DFT results

1. natrochalcite-type RbCu2H3Se2O10: r²SCAN+U average partial charge on rubidium by Bader partitioning 0.90 e, average partial charge on copper by Bader partitioning 1.33 e, average partial charge on hydrogen by Bader partitioning 0.63 e, average partial charge on selenium by Bader partitioning 2.97 e, average partial charge on oxygen by Bader partitioning -1.14 e
2. cesium hexachloroplumbate(IV) (Cs2PbCl6) (Fm-3m): r²SCAN+rVV10 average partial charge on cesium by Bader partitioning 0.88 e, average partial charge on lead by Bader partitioning 1.74 e, average partial charge on chlorine by Bader partitioning -0.58 e
3. CoIrPd (Pmmn): DFT (r2SCAN) average partial charge on cobalt by Bader partitioning 0.48 e, average partial charge on iridium by Bader partitioning -0.26 e, average partial charge on palladium by Bader partitioning -0.22 e
4. C4H7BrINS2 (Cc): r²SCAN+rVV10 average partial charge on carbon by Bader partitioning 0.19 e, average partial charge on hydrogen by Bader partitioning 0.08 e, average partial charge on nitrogen by Bader partitioning -1.27 e, average partial charge on sulfur by Bader partitioning 0.15 e, average partial charge on iodine by Bader partitioning 0.17 e, average partial charge on bromine by Bader partitioning -0.51 e
5. HfZrFeSi2 (C2/m): DFT (r2SCAN) average partial charge on hafnium by Bader partitioning 1.52 e, average partial charge on zirconium by Bader partitioning 1.37 e, average partial charge on iron by Bader partitioning -0.56 e, average partial charge on silicon by Bader partitioning -1.16 e
6. CoPd12Cu6 (R-3): DFT (r2SCAN) average partial charge on cobalt by Bader partitioning 0.61 e, average partial charge on palladium by Bader partitioning -0.18 e, average partial charge on copper by Bader partitioning 0.25 e
7. TlPbTiBr6 (P1): r²SCAN+U+rVV10 average partial charge on thallium by Bader partitioning 0.72 e, average partial charge on lead by Bader partitioning 1.21 e, average partial charge on titanium by Bader partitioning 1.80 e, average partial charge on bromine by Bader partitioning -0.62 e
8. copper germanate (CuGeO3) (Pbam): r²SCAN+U average partial charge on copper by Bader partitioning 1.25 e, average partial charge on germanium by Bader partitioning 2.49 e, average partial charge on oxygen by Bader partitioning -1.25 e
9. Y3Ni5Al19 (Cmcm): DFT (r2SCAN) average partial charge on yttrium by Bader partitioning 1.47 e, average partial charge on nickel by Bader partitioning -3.82 e, average partial charge on aluminum by Bader partitioning 0.77 e
10. RuIrO4 (Cmmm): DFT (r2SCAN) average partial charge on ruthenium by Bader partitioning 1.85 e, average partial charge on iridium by Bader partitioning 1.87 e, average partial charge on oxygen by Bader partitioning -0.93 e
11. SrReO2N (Pmma): DFT (r2SCAN) average partial charge on strontium by Bader partitioning 1.62 e, average partial charge on rhenium by Bader partitioning 2.28 e, average partial charge on oxygen by Bader partitioning -1.30 e, average partial charge on nitrogen by Bader partitioning -1.31 e
12. LiFeInF6 (P42nm): r²SCAN+U average partial charge on lithium by Bader partitioning 0.93 e, average partial charge on iron by Bader partitioning 1.61 e, average partial charge on indium by Bader partitioning 2.20 e, average partial charge on fluorine by Bader partitioning -0.79 e
13. Ca2Y3Si3O13 (P63/m): DFT (r2SCAN) average partial charge on calcium by Bader partitioning 1.64 e, average partial charge on yttrium by Bader partitioning 2.31 e, average partial charge on silicon by Bader partitioning 3.30 e, average partial charge on oxygen by Bader partitioning -1.55 e
14. SrPtSn (C2/m): DFT (r2SCAN) average partial charge on strontium by Bader partitioning 1.41 e, average partial charge on platinum by Bader partitioning -1.31 e, average partial charge on tin by Bader partitioning -0.10 e
15. Cs4P2S9 (C2/c): r²SCAN+rVV10 average partial charge on cesium by Bader partitioning 0.82 e, average partial charge on phosphorus by Bader partitioning 1.67 e, average partial charge on sulfur by Bader partitioning -0.74 e
16. U3Ga5 (Cmcm): DFT (r2SCAN) average partial charge on uranium by Bader partitioning 1.19 e, average partial charge on gallium by Bader partitioning -0.72 e
17. fluorite-type PtGa2 (Fm-3m): DFT (r2SCAN) average partial charge on platinum by Bader partitioning -1.40 e, average partial charge on gallium by Bader partitioning 0.70 e
18. Sc2InS (R-3m): DFT (r2SCAN) average partial charge on scandium by Bader partitioning 1.50 e, average partial charge on indium by Bader partitioning -1.31 e, average partial charge on sulfur by Bader partitioning -1.69 e
19. ZrPt2Au (I4/mmm): DFT (r2SCAN) average partial charge on zirconium by Bader partitioning 1.92 e, average partial charge on platinum by Bader partitioning -0.71 e, average partial charge on gold by Bader partitioning -0.50 e
20. MgBi (C2/m): r²SCAN+rVV10 average partial charge on magnesium by Bader partitioning 1.51 e, average partial charge on bismuth by Bader partitioning -1.51 e
21. C17H15NO3 (P-1): r²SCAN+rVV10 average partial charge on carbon by Bader partitioning 0.13 e, average partial charge on hydrogen by Bader partitioning 0.11 e, average partial charge on oxygen by Bader partitioning -1.05 e, average partial charge on nitrogen by Bader partitioning -0.71 e
22. BaAgPuS3 (Cmcm): r²SCAN+rVV10 average partial charge on silver by Bader partitioning 0.23 e, average partial charge on barium by Bader partitioning 1.50 e, average partial charge on plutonium by Bader partitioning 1.78 e, average partial charge on sulfur by Bader partitioning -1.17 e
23. YPSe (Pnma): DFT (r2SCAN) average partial charge on yttrium by Bader partitioning 1.88 e, average partial charge on phosphorus by Bader partitioning -0.66 e, average partial charge on selenium by Bader partitioning -1.22 e
24. Sc6P2SeS3 (C2/m): DFT (r2SCAN) average partial charge on scandium by Bader partitioning 1.66 e, average partial charge on phosphorus by Bader partitioning -1.93 e, average partial charge on selenium by Bader partitioning -1.43 e, average partial charge on sulfur by Bader partitioning -1.55 e